compound	space group	theory	remark	magnetic moment [μB per formula unit]
NaMn2PO	P4mm	r²SCAN	-	0.00
BiMn5Ni2O12	Cm	PBE+U	another spin order may be lower	22.0
Mo2Be2C3	P63/mmc	r²SCAN	-	0.00
TiBr2Cl	Ama2	rVV10	-	0.16
CaGd3LuSi3O13	P63	r²SCAN	the magnetic order is undecided	0.00
Li4OsH6	R-3c	r²SCAN	-	0.00
CdSiAs2	Pmc21	HSEsol	-	0.00
LaTl2Bi2	Cmcm	r²SCAN+rVV10	-	0.00
Zr3PS4	R-3m	r²SCAN	-	0.00
NaAlTe2	Pna21	r²SCAN+rVV10	-	0.00
Rh5As2	P4/mmm	r²SCAN+rVV10	-	0.00
Rb2Ba2Sr2W2O11	P1	GGA-PBEsol	-	0.00
Hg2SnSe4	P212121	r²SCAN+rVV10	-	0.00
YPt2In	P63/mmc	GGA-PBEsol	-	0.00
Ca2PdAg	P4/mmm	r²SCAN	-	0.00
PtAg8	I4/mmm	r²SCAN	-	0.00
SrCaSn	Pnma	r²SCAN	-	0.00
AgBe4SbO7	P63mc	r²SCAN	-	0.00
Li3Ni4F18	P1	r²SCAN+U	-	1.0
W3Te2Br2	P-1	r²SCAN+D4	-	0.00
FeF3	R-3	r²SCAN+U+rVV10	-	0.00
Y2Sc2Ru3H2	I4/mmm	r²SCAN	-	0.00
AcSbS	P4/nmm	r²SCAN	-	0.00
BaCo2Sb2	Fmmm	SCAN+rVV10	another spin order may be lower	1.90